compound & space group & functional & result \\
\hline
Na3YbF6 & P21/c & r2SCAN meta-GGA & volumetric mass density 4.30 g cm⁻³; formation energy ΔE$_{cp}$ relative to the most competing phases 43 meV/atom; atomisation energy per atom 4.46 eV/atom \\
tetragonal YFe$_4$Al$_8$ & I4/mmm, #139 & DFT (PBE) & volumetric mass density 4.61 g cm⁻³; formation energy ΔE$_{cp}$ relative to the most competing phases -33 meV/atom; atomisation energy per atom 4.38 eV/atom; total density of states (TDOS) at E$_F$ 0.47 per eV per atom \\